According to HSE06, Cl on O's site in amorphous WO3 (mean over sites) (remark: this method missed its lab check; a learned potential made the glass; only 1 of 6 sites gave a value) has an Et − EV, vertical transition -1 → 0 of 2.45 eV and a vertical (Franck–Condon) -1 → 0 transition level below the CBM of 1.48 eV.
At the HSE06 level, a N interstitial defect in amorphous Zr16.67Si16.67O66.67 (at.%) (site-to-site average) (remark: this method missed its lab check; a learned potential made the glass) shows an Et − EV, vertical transition -3 → -2 of 1.67 eV and a vertical (Franck–Condon) -3 → -2 transition level below the CBM of 3.90 eV.